Simulation summary

Au₅Cu₂Pt (Pbam); r2SCAN meta-GGA; plasma energy ħω_p 6.13 eV; vF,rms 8.70 ×10⁵ m/s; ρ0λ product 12.6 ×10⁻¹⁶ Ω m²; smallest intraband plasma frequency 5.95 eV; plasma frequency along the direction where it is highest 6.24 eV; best-axis ρλ 11.7 ×10⁻¹⁶ Ω m²
Pt9AgSn2 (P4/mmm); r2SCAN meta-GGA; plasma energy ħω_p 3.91 eV; vF,rms 3.40 ×10⁵ m/s; ρ0λ product 12.1 ×10⁻¹⁶ Ω m²; smallest intraband plasma frequency 3.07 eV; plasma frequency along the direction where it is highest 4.27 eV; best-axis ρλ 10.6 ×10⁻¹⁶ Ω m²
Ce₂MgNi₂ (P4/mbm); r2SCAN meta-GGA; plasma energy ħω_p 2.68 eV; vF,rms 2.09 ×10⁵ m/s; ρ0λ product 16.8 ×10⁻¹⁶ Ω m²; smallest intraband plasma frequency 2.67 eV; plasma frequency along the direction where it is highest 2.70 eV; best-axis ρλ 16.7 ×10⁻¹⁶ Ω m²
AuPd₆Sb (P4/mmm); r2SCAN meta-GGA; plasma energy ħω_p 4.51 eV; vF,rms 4.08 ×10⁵ m/s; ρ0λ product 11.6 ×10⁻¹⁶ Ω m²; smallest intraband plasma frequency 4.49 eV; plasma frequency along the direction where it is highest 4.56 eV; best-axis ρλ 11.4 ×10⁻¹⁶ Ω m²
LaPt₄Sn₂ (I4/mcm); r2SCAN meta-GGA; plasma energy ħω_p 3.85 eV; vF,rms 6.17 ×10⁵ m/s; ρ0λ product 21.3 ×10⁻¹⁶ Ω m²; smallest intraband plasma frequency 3.56 eV; plasma frequency along the direction where it is highest 4.36 eV; best-axis ρλ 15.9 ×10⁻¹⁶ Ω m²
PSeSn₂ (R3̄m); r2SCAN meta-GGA; plasma energy ħω_p 5.67 eV; vF,rms 7.87 ×10⁵ m/s; ρ0λ product 13.4 ×10⁻¹⁶ Ω m²; smallest intraband plasma frequency 5.57 eV; plasma frequency along the direction where it is highest 5.72 eV; best-axis ρλ 13.3 ×10⁻¹⁶ Ω m²
Sr2LaSi4 (Immm); r2SCAN meta-GGA; plasma energy ħω_p 3.16 eV; vF,rms 4.44 ×10⁵ m/s; ρ0λ product 23.4 ×10⁻¹⁶ Ω m²; smallest intraband plasma frequency 2.32 eV; plasma frequency along the direction where it is highest 4.11 eV; best-axis ρλ 15.1 ×10⁻¹⁶ Ω m²
CeCr2B6 (Immm); r2SCAN meta-GGA; plasma energy ħω_p 2.81 eV; vF,rms 2.96 ×10⁵ m/s; ρ0λ product 20.4 ×10⁻¹⁶ Ω m²; smallest intraband plasma frequency 2.59 eV; plasma frequency along the direction where it is highest 3.19 eV; best-axis ρλ 16.5 ×10⁻¹⁶ Ω m²
AuRh₂Zr₂ (P4/mbm); r2SCAN meta-GGA; plasma energy ħω_p 3.61 eV; vF,rms 3.65 ×10⁵ m/s; ρ0λ product 14.8 ×10⁻¹⁶ Ω m²; smallest intraband plasma frequency 3.46 eV; plasma frequency along the direction where it is highest 3.69 eV; best-axis ρλ 14.6 ×10⁻¹⁶ Ω m²
Al₂Hf₂Zr (P4/mbm); r2SCAN meta-GGA; plasma energy ħω_p 4.42 eV; vF,rms 3.91 ×10⁵ m/s; ρ0λ product 10.7 ×10⁻¹⁶ Ω m²; smallest intraband plasma frequency 2.97 eV; plasma frequency along the direction where it is highest 6.40 eV; best-axis ρλ 5.66 ×10⁻¹⁶ Ω m²
AuSiTi (Pnma); r2SCAN meta-GGA; plasma energy ħω_p 2.41 eV; vF,rms 2.44 ×10⁵ m/s; ρ0λ product 21.8 ×10⁻¹⁶ Ω m²; smallest intraband plasma frequency 2.10 eV; plasma frequency along the direction where it is highest 2.90 eV; best-axis ρλ 15.8 ×10⁻¹⁶ Ω m²
AlGa₂Ni₉ (P4/mmm); r2SCAN meta-GGA; plasma energy ħω_p 3.98 eV; vF,rms 3.69 ×10⁵ m/s; ρ0λ product 12.8 ×10⁻¹⁶ Ω m²; smallest intraband plasma frequency 3.75 eV; plasma frequency along the direction where it is highest 4.10 eV; best-axis ρλ 12.2 ×10⁻¹⁶ Ω m²
Ba₂CaSn₆ (P3̄m1); r2SCAN meta-GGA; plasma energy ħω_p 3.89 eV; vF,rms 6.16 ×10⁵ m/s; ρ0λ product 21.1 ×10⁻¹⁶ Ω m²; smallest intraband plasma frequency 2.04 eV; plasma frequency along the direction where it is highest 4.55 eV; best-axis ρλ 15.8 ×10⁻¹⁶ Ω m²
Ca₂P₃Pd₄ (I4̄m2); r2SCAN meta-GGA; plasma energy ħω_p 3.35 eV; vF,rms 4.86 ×10⁵ m/s; ρ0λ product 21.8 ×10⁻¹⁶ Ω m²; smallest intraband plasma frequency 2.14 eV; plasma frequency along the direction where it is highest 3.82 eV; best-axis ρλ 17.0 ×10⁻¹⁶ Ω m²
PtSnY (P6̄2m); r2SCAN meta-GGA; plasma energy ħω_p 2.95 eV; vF,rms 4.92 ×10⁵ m/s; ρ0λ product 28.9 ×10⁻¹⁶ Ω m²; smallest intraband plasma frequency 2.28 eV; plasma frequency along the direction where it is highest 3.97 eV; best-axis ρλ 15.6 ×10⁻¹⁶ Ω m²
SSc₄ (R3̄m); r2SCAN meta-GGA; plasma energy ħω_p 1.94 eV; vF,rms 2.15 ×10⁵ m/s; ρ0λ product 29.3 ×10⁻¹⁶ Ω m²; smallest intraband plasma frequency 1.34 eV; plasma frequency along the direction where it is highest 2.18 eV; best-axis ρλ 23.0 ×10⁻¹⁶ Ω m²
Ca6CuZn2 (Immm); r2SCAN meta-GGA; plasma energy ħω_p 2.40 eV; vF,rms 3.04 ×10⁵ m/s; ρ0λ product 28.7 ×10⁻¹⁶ Ω m²; smallest intraband plasma frequency 2.16 eV; plasma frequency along the direction where it is highest 2.78 eV; best-axis ρλ 24.0 ×10⁻¹⁶ Ω m²
La2Ir2Al (C2/c); r2SCAN meta-GGA; plasma energy ħω_p 2.27 eV; vF,rms 3.32 ×10⁵ m/s; ρ0λ product 33.9 ×10⁻¹⁶ Ω m²; smallest intraband plasma frequency 2.14 eV; plasma frequency along the direction where it is highest 2.49 eV; best-axis ρλ 28.6 ×10⁻¹⁶ Ω m²
Au₂NY₆ (P2₁/c); r2SCAN meta-GGA; plasma energy ħω_p 1.77 eV; vF,rms 2.04 ×10⁵ m/s; ρ0λ product 34.1 ×10⁻¹⁶ Ω m²; smallest intraband plasma frequency 1.57 eV; plasma frequency along the direction where it is highest 1.98 eV; best-axis ρλ 26.2 ×10⁻¹⁶ Ω m²
Ge₂MoV₅ (P4̄m2); r2SCAN meta-GGA; plasma energy ħω_p 2.85 eV; vF,rms 1.89 ×10⁵ m/s; ρ0λ product 13.0 ×10⁻¹⁶ Ω m²; smallest intraband plasma frequency 2.48 eV; plasma frequency along the direction where it is highest 3.02 eV; best-axis ρλ 11.8 ×10⁻¹⁶ Ω m²
Ba2MgTaO6 (Fm-3m); r2SCAN meta-GGA; plasma energy ħω_p 1.79 eV; vF,rms 1.87 ×10⁵ m/s; ρ0λ product 29.7 ×10⁻¹⁶ Ω m²; degree of spin polarization of the current -100 %
Ni5Cu2SiB2 (P4/mbm); r2SCAN meta-GGA; plasma energy ħω_p 3.57 eV; vF,rms 3.37 ×10⁵ m/s; ρ0λ product 14.8 ×10⁻¹⁶ Ω m²; smallest intraband plasma frequency 2.78 eV; plasma frequency along the direction where it is highest 4.78 eV; best-axis ρλ 8.56 ×10⁻¹⁶ Ω m²
V2CoPd (P4/mmm); r2SCAN meta-GGA; plasma energy ħω_p 4.38 eV; vF,rms 3.43 ×10⁵ m/s; ρ0λ product 9.36 ×10⁻¹⁶ Ω m²; smallest intraband plasma frequency 4.28 eV; plasma frequency along the direction where it is highest 4.44 eV; best-axis ρλ 9.20 ×10⁻¹⁶ Ω m²
CaYCo4 (F-43m); r2SCAN meta-GGA; plasma energy ħω_p 3.47 eV; vF,rms 2.34 ×10⁵ m/s; ρ0λ product 12.2 ×10⁻¹⁶ Ω m²; degree of spin polarization of the current 24 %